Calculated properties

BaMgF4 [Cmcm]; r2SCAN; volume of the unit cell 340.8 Å³; number of atoms in the cell 24
Ru4GeSi [P-6]; PBE; unit-cell volume (18 atoms) 254.5 Å³; volume per atom 14.14 Å³
ThIr2Al3 [P6/mmm]; r2SCAN; unit-cell volume 106.4 Å³; number of formula units Z 1; volume per atom 17.73 Å³
C14H12Cl2CuN4S2 [P21]; r2SCAN+rVV10; unit cell volume 762.3 Å³; number of atoms in the cell 70
RbCaNpCl6 [P-31c]; r2SCAN+U; cell volume V 630.9 Å³; number of formula units Z 2
V6CrGa [Pm-3]; r2SCAN; cell volume V (Z = 1) 104.5 Å³
InGaAs2 [Cm]; HISS; unit cell volume 401.3 Å³; number of formula units Z 4; volume per atom 25.08 Å³
Zr3S2Se4 [C2/m]; SevenNet-0+D3(BJ) (machine-learned potential); cell volume V (18 atoms) 425.0 Å³
AgZnBeAlTe4 [Pc]; r2SCAN+rVV10; cell volume V (16 atoms) 441.3 Å³
YSc2O4 [Cmcm]; r2SCAN+rVV10; cell volume 329.3 Å³; number of atoms in the cell 28; volume per atom 11.76 Å³
AgAlSTe [Cc]; PET-MAD-S 1.6 (machine-learned potential); conventional cell volume 409.4 Å³; number of atoms in the cell 16
Pd2CuGe4 [R-3m]; r2SCAN; unit-cell volume (hexagonal axes, Z = 3) 356.4 Å³
InGaAsSb [P3m1]; PET-OMat-S (machine-learned potential); cell volume 120.8 Å³; number of atoms in the cell 4
trigonal silver fulminate (AgNCO) [R-3]; PBEsol; conventional cell volume (hexagonal axes) 1203 Å³; number of formula units Z 18
BAlN2 [R3m]; PET-OMat-S (machine-learned potential); volume of the conventional unit cell (hexagonal axes) 100.0 Å³; number of atoms in the cell 12; volume per atom 8.337 Å³
Zr2TaSi6 [C222]; PET-OMat-S (machine-learned potential); unit cell volume 287.9 Å³; number of formula units Z 2
Ru3Ag [P4/mmm]; MACE-MPA-0 (machine-learned potential); conventional cell volume 59.25 Å³; number of formula units Z 1
Ir2CoNi [C2/m]; HSE06; unit cell volume 105.3 Å³; number of formula units Z 2; volume per atom 13.16 Å³
LuScNb2O8 [I-4m2]; r2SCAN; unit-cell volume (Z = 2) 324.0 Å³
Li2BaPd [P4/nmm]; PBE; conventional cell volume 219.8 Å³; number of formula units Z 2
InMn2Rh3 [P4/mmm]; MACE-MPA-0 (machine-learned potential); unit cell volume (Z = 1) 90.42 Å³; volume per atom 15.07 Å³
cyanospinel K2Zn(CN)4; PBE+D3; cell volume V 1964 Å³; number of atoms in the cell 88
Hf3Al3C5 [P63/mmc]; r2SCAN; unit cell volume 261.1 Å³; number of atoms in the cell 22
Ag2PS3 [Imm2]; PBEsol; unit cell volume (12 atoms) 246.6 Å³; volume per atom 20.55 Å³